DFT results

ScTaNi2Si2 in Pmn2_1 was studied in r²SCAN, where its unit cell volume (Z = 2) equals 166.1 Å³.

Within r2SCAN+U, Li5MnCl8 in Cmmm is found to have a unit cell volume (28 atoms) of 539.8 Å³.

Ga2AlPAs2 in Cm was studied in DFT-LDA, where its unit cell volume equals 256.7 Å³, its number of formula units Z equals 2 and its volume per atom equals 21.40 Å³.

Within PET-OMat-S (machine-learned potential), PdCoB2 in I-4m2 is found to have a unit cell volume of 147.6 Å³, a number of formula units Z of 4 and a volume per atom of 9.223 Å³.

alpha-K2ZnBr4 was studied in r2SCAN+rVV10, where its unit cell volume (14 atoms) equals 447.4 Å³ and its volume per atom equals 31.96 Å³.

Within HSE, NaMgAuF6 in P312 is found to have a unit cell volume (9 atoms) of 124.6 Å³.

TlPaO3 in Pm-3m was studied in r²SCAN, where its unit cell volume equals 83.90 Å³ and its number of formula units Z equals 1.

Within r2SCAN+rVV10, Cu2HgGeTeSe3 in Cm is found to have a unit cell volume of 386.7 Å³, a number of formula units Z of 2 and a volume per atom of 24.17 Å³.

Within GGA-PBEsol, BeZnO2 in Pmn21 is found to have a unit cell volume (Z = 2) of 72.49 Å³.

HfVW in Cmcm was studied in r²SCAN, where its unit cell volume equals 410.4 Å³ and its number of atoms in the cell equals 24.

WNbAl10 in P312 was studied in PET-OMat-S (machine-learned potential), where its unit cell volume (12 atoms) equals 190.0 Å³ and its volume per atom equals 15.84 Å³.

Within GGA-PBEsol, LuWN3 in P21/m is found to have a unit cell volume of 145.9 Å³ and a number of formula units Z of 2.